Simulation summary

Q: What does rev-vdW-DF2 give for B4COCl6 (space group R3m)?
A: The formation energy is -0.77 eV per atom.